Computed values

According to r2SCAN with HSE06 band edges, the point defect C(Sb) in Cu3Y3Sb4 (No. 220) has a number of unpaired electrons in the 0 charge state of 1 and a number of unpaired electrons in the -1 charge state of 0.00. According to r2SCAN with HSE06 band edges, the point defect Al(Ge) in Al2Ge2O7 (No. 15) has a number of unpaired electrons in the +1 charge state of 0.00, a number of unpaired electrons in the 0 charge state of 1 and a number of unpaired electrons in the -1 charge state of 0.00. At the r2SCAN with HSE06 band edges level, the point defect V(P) in CdP2 (No. 33) (site 4a at 0.01 0.73 0.15) shows a number of unpaired electrons in the +1 charge state of 0.00, a number of unpaired electrons in the 0 charge state of 1, a number of unpaired electrons in the -1 charge state of 0.00, a number of unpaired electrons in the -2 charge state of 1 and a number of unpaired electrons in the -3 charge state of 0.00. According to r2SCAN with HSE06 band edges, the point defect V(Mo) in MoLa6O12 (No. 148) has a number of unpaired electrons in the -4 charge state of 0.00 and a number of unpaired electrons in the -6 charge state of 0.00. According to r2SCAN with HSE06 band edges, the point defect O(i) in calcite-type InBO3 has a number of unpaired electrons in the +2 charge state of 0.00, a number of unpaired electrons in the +1 charge state of 1, a number of unpaired electrons in the 0 charge state of 0.00, a number of unpaired electrons in the -1 charge state of 1 and a number of unpaired electrons in the -2 charge state of 0.00. At the r2SCAN with HSE06 band edges level, the point defect Cr(Hf) in polar orthorhombic HfO2 (No. 29) shows a number of unpaired electrons in the +2 charge state of 0.00, a number of unpaired electrons in the +1 charge state of 1, a number of unpaired electrons in the 0 charge state of 2, a number of unpaired electrons in the -1 charge state of 3, a number of unpaired electrons in the -2 charge state of 4 and a number of unpaired electrons in the -4 charge state of 4. According to r2SCAN+rVV10 with HSE06 band edges, the point defect V(K) in K8At5Br3 (No. 166) (site 18h at 0.16 0.84 0.59) has a number of unpaired electrons in the +1 charge state of 0.00, a number of unpaired electrons in the 0 charge state of 1 and a number of unpaired electrons in the -1 charge state of 0.00. At the r2SCAN with HSE06 band edges level, the point defect Vac(V) in tetragonal scheelite VBiO4 shows a number of unpaired electrons in the +3 charge state of 0.00, a number of unpaired electrons in the +2 charge state of 3, a number of unpaired electrons in the -1 charge state of 2 and a number of unpaired electrons in the -5 charge state of 0.00. At the r2SCAN with HSE06 band edges level, the point defect Vac(Ag) in VZnAgO4 (No. 82) (remark: further charges may be stable) shows a number of unpaired electrons in the 0 charge state of 1 and a number of unpaired electrons in the -1 charge state of 0.00. At the r2SCAN with HSE06 band edges level, the point defect O(i) in Na2LuMoO8P (No. 73) shows a number of unpaired electrons in the +2 charge state of 0.00, a number of unpaired electrons in the +1 charge state of 1, a number of unpaired electrons in the 0 charge state of 0.00, a number of unpaired electrons in the -1 charge state of 1 and a number of unpaired electrons in the -2 charge state of 0.00. According to r2SCAN with HSE06 band edges, the point defect Cu(Cd) in wurtz-stannite SnCdCu2S4 has a number of unpaired electrons in the 0 charge state of 1 and a number of unpaired electrons in the -1 charge state of 0.00. According to r2SCAN with HSE06 band edges, the point defect N(O) in Zn4P6ON12 (No. 217) (remark: further charges may be stable) has a number of unpaired electrons in the 0 charge state of 1 and a number of unpaired electrons in the -1 charge state of 0.00. According to r2SCAN with HSE06 band edges, the point defect Al(Ge) in Ba2GeO4 (No. 14) (remark: further charges may be stable) has a number of unpaired electrons in the 0 charge state of 1 and a number of unpaired electrons in the -1 charge state of 0.00. At the r2SCAN with HSE06 band edges level, the point defect Al(Sn) in SnTiCa2Si2O10 (No. 2) shows a number of unpaired electrons in the +1 charge state of 0.00, a number of unpaired electrons in the 0 charge state of 1 and a number of unpaired electrons in the -1 charge state of 0.00. At the r2SCAN with HSE06 band edges level, the point defect N(O) in α-Al2O3 (No. 167) (remark: further charges may be stable) shows a number of unpaired electrons in the +3 charge state of 0.00, a number of unpaired electrons in the +2 charge state of 1, a number of unpaired electrons in the 0 charge state of 1 and a number of unpaired electrons in the -1 charge state of 0.00. At the r2SCAN with HSE06 band edges level, W vacancy in Li4WO5 (P-1) shows a number of unpaired electrons in the -5 charge state of 1 and a number of unpaired electrons in the -6 charge state of 0.00.